DFT results

Q: What does r2SCAN with HSE06 band edges give for the V_F defect in YIrF₆ (R-3)?
A: The transition level above valence band (+1/0) is 0.97 eV, the transition level below conduction band (+1/0) is 3.53 eV, the transition level above valence band (0/-1) is 2.28 eV and the transition level below conduction band (0/-1) is 2.22 eV.

Task: estimate the HSE result for the V_Ga defect in Cu₂GaBS₄ (I-4).
Answer: transition level above valence band (-1/-2) 1.05 eV, transition level below conduction band (-1/-2) 2.03 eV, transition level above valence band (-2/-3) 1.55 eV and transition level below conduction band (-2/-3) 1.53 eV